Formula & Space group & Method & Remark & Result \\
\hline
ordered Hf0.5Ti0.5O2 & I4_1md, #109 & PBEsol & - & conventional cell volume (24 atoms) 271.8 Å³ \\
As2 Co1 La1 Ru1 & I-4m2, #119 & HSE06 & - & conventional cell volume (Z = 2) 180.0 Å³ \\
Hf2 N2 O1 & I4/mmm, #139 & PBEsol & doubtful & unit cell volume 172.5 Å³; number of atoms in the cell 10 \\
ordered CdS0.5Te0.5 & P3m1, #156 & Stillinger-Weber (force field) & - & cell volume 116.5 Å³; number of atoms in the cell 4 \\
C1 Cl2 N1 Sc3 & R3m, #160 & r²SCAN+rVV10 & - & unit-cell volume (hexagonal axes, Z = 3) 334.9 Å³ \\
ordered Mg0.5Cd0.5Sn0.5Ge0.5O3 & R3, #146 & vdW-DF-cx & - & conventional cell volume (hexagonal axes) 340.9 Å³; number of atoms in the cell 30 \\
A15 Nb3Al & Pm-3n, #223 & PBE & - & unit-cell volume (Z = 2) 140.0 Å³ \\
H5 K2 Pd1 & I4/mmm, #139 & r²SCAN+rVV10 & - & cell volume V (32 atoms) 501.8 Å³; volume per atom 15.68 Å³ \\